First-principles data

Q: What does PBEsol+D3 give for MgCdSe2 (I-42d)?
A: The unit cell volume is 419.3 Å³ and the number of formula units Z is 4.

Q: What does r2SCAN give for Hf$_{4}$Zr$_{2}$Mo$_{2}$ON (I4/mmm)?
A: The cell volume V (20 atoms) is 335.2 Å³.

Task: estimate the r2SCAN result for Ru2HfGa (Fm-3m).
Answer: cell volume 242.4 Å³ and number of formula units Z 4

Task: estimate the r2SCAN result for Ti$_{6}$Nb$_{5}$Pt (Immm).
Answer: unit cell volume 406.3 Å³ and number of formula units Z 2

Q: What does r2SCAN+rVV10 give for Sb$_{3}$Se$_{4}$ (C2/m)?
A: The unit cell volume (Z = 2) is 386.8 Å³.

Task: estimate the r2SCAN result for MoRu$_{6}$Al$_{5}$ (Cmmm).
Answer: volume of the conventional unit cell (Z = 2) 324.5 Å³ and volume per atom 13.52 Å³

Task: estimate the r2SCAN+D4 result for yttrium hydride oxide (YHO) (Pnma).
Answer: cell volume V (12 atoms) 148.8 Å³

Task: estimate the HSE06 result for Fe$_{5}$Pt$_{4}$Ni (P4/mmm).
Answer: unit cell volume 137.8 Å³ and number of formula units Z 1

Task: estimate the r2SCAN result for Sc$_{4}$TiRu$_{5}$ (P4/mmm).
Answer: unit cell volume (10 atoms) 158.6 Å³

Q: What does PBEsol give for Ti$_{4}$Ir$_{2}$Co$_{4}$NiPtAl$_{4}$ (I-42m)?
A: The volume of the unit cell (32 atoms) is 415.2 Å³.

Task: estimate the PBE+D4 result for RbNaF2 (R-3m).
Answer: unit-cell volume (hexagonal axes) 214.7 Å³ and number of formula units Z 3

Q: What does r2SCAN give for MgCd$_{2}$SSe$_{2}$ (Cmc2$_{1}$)?
A: The volume of the unit cell is 640.6 Å³ and the number of formula units Z is 4.

Task: estimate the PET-MAD-S 1.6+D3(BJ) (machine-learned potential) result for LiCdCl3 (C2/m).
Answer: volume of the conventional unit cell (Z = 4) 485.1 Å³

Q: What does HSE06 give for KTlS$_{2}$ (I-42d)?
A: The volume of the conventional unit cell (16 atoms) is 492.8 Å³.

Task: estimate the HSE03 result for Cu3AsS4 (I-42m).
Answer: unit cell volume (Z = 2) 295.9 Å³

Task: estimate the PBEsol result for CaRh4Ge6 (I-42m).
Answer: unit-cell volume 379.7 Å³, number of atoms in the cell 22 and volume per atom 17.26 Å³

Task: estimate the r2SCAN+D3(BJ) result for InSnSe$_{3}$ (P-31m).
Answer: volume of the unit cell (10 atoms) 278.1 Å³

Q: What does r2SCAN give for La$_{3}$YBi$_{4}$ (Cmmm)?
A: The conventional cell volume is 568.9 Å³, the number of atoms in the cell is 16 and the volume per atom is 35.56 Å³.

Q: What does r2SCAN give for Mn$_{4}$NiIrAs (P4/mmm)?
A: The volume of the conventional unit cell is 104.7 Å³ and the number of formula units Z is 1.

Q: What does r2SCAN+U+rVV10 give for Tl$_{2}$AgMoCl$_{6}$ (R-3m)?
A: The volume of the conventional unit cell (hexagonal axes, Z = 6) is 1604 Å³.

Q: What does HSE06 give for Rb$_{2}$Zn$_{2}$OSe$_{2}$ (C2/m)?
A: The unit-cell volume is 343.3 Å³ and the number of formula units Z is 2.

Q: What does PBE give for CsCl-type TiRu?
A: The unit cell volume is 29.24 Å³ and the number of formula units Z is 1.

Task: estimate the r2SCAN result for Ta2WRh9 (P4/mmm).
Answer: unit cell volume 171.7 Å³, number of atoms in the cell 12 and volume per atom 14.31 Å³

Task: estimate the PBEsol result for TiVCo2P2 (P-4m2).
Answer: volume of the unit cell 76.56 Å³ and number of formula units Z 1